First-principles data

Zr2N2O (space group I4/mmm) / HSE06 (remark: doubtful) / hole effective mass mh* harmonically averaged over directions 0.713 m₀
RuO4 (space group C2/c), at a pressure of 2 GPa / SCAN (remark: doubtful) / hole effective mass mh* harmonically averaged over directions 4.542 m₀
Rb2AcYTe2S2 (space group P2/m) / LDA / hole effective mass mh* harmonically averaged over directions 0.404 m₀
InB4P4Sb (space group I-4) / PBEsol / hole effective mass mh* harmonically averaged over directions 0.451 m₀ / Hill-averaged shear modulus GH 96.89 GPa / Young's modulus (Voigt–Reuss–Hill average) 231.7 GPa / C11 235.9 GPa / C12 59.01 GPa
ordered Cs0.75Na0.25Se (space group Immm) / MS2 / hole effective mass mh* harmonically averaged over directions 1.235 m₀
Sr6Sb2AsBr3 (space group C2/m) / r²SCAN+D3(BJ) / hole effective mass mh* harmonically averaged over directions 0.667 m₀
CsKLa2O4 (space group P-6m2) / PBEsol / hole effective mass mh* harmonically averaged over directions 1.673 m₀ / Hill-averaged shear modulus GH 31.80 GPa / Young's modulus (Voigt–Reuss–Hill average) 83.05 GPa / C11 157.7 GPa / C12 59.71 GPa
hexagonal GaP, applied [1-100]–[11-20] shear of +2.25% / LMBJ / hole effective mass mh* harmonically averaged over directions 0.358 m₀; vs experiment: unstrained GaP (F-43m): hole mass 0.6 m_e (single value)
orthorhombic ZnGeN2 (space group Pna2_1), uniaxially strained by +2.25% along [100] / r²SCAN / hole effective mass mh* harmonically averaged over directions 0.585 m₀ / ΔE vs. the undeformed cell 4.758 meV atom⁻¹ / uniaxial normal stress (compression negative) 6.182 GPa
B2PN (space group I-42d) / vdW-DF2 / hole effective mass mh* harmonically averaged over directions 0.928 m₀
Y2CBrCl (space group Cm), Cm order / vdW-DF2 (remark: doubtful) / hole effective mass mh* harmonically averaged over directions 0.916 m₀
CuC4N2H4Cl2 (space group C2/m) / HISS (remark: doubtful) / hole effective mass mh* harmonically averaged over directions 1.391 m₀
Ag2Se (space group Pn-3m) / PBEsol / hole effective mass mh* harmonically averaged over directions 0.707 m₀ / C11 43.97 GPa / C12 44.55 GPa / C44 -1.89 GPa; vs experiment: Ag2Se (P212121): hole mass 0.54 m_e
BeCd3Se2Te2 (space group C2) / r²SCAN / hole effective mass mh* harmonically averaged over directions 0.278 m₀ / Hill-averaged shear modulus GH 19.72 GPa / Young's modulus (Voigt–Reuss–Hill average) 52.30 GPa / frequency of the highest optical mode at Γ in the computed cell 451.2 cm^-1 / Be2SeTe–Cd2SeTe mixing energy (I-42d endmembers as reference) 18.20 meV atom⁻¹ / Hill-averaged Poisson ratio 0.326
K2Rb2SSe (space group P4mm) / r²SCAN / hole effective mass mh* harmonically averaged over directions 2.203 m₀ / 50th-percentile optical transition energy 5.927 eV
YAgTe2 (space group C2/m) / LAK / hole effective mass mh* harmonically averaged over directions 0.344 m₀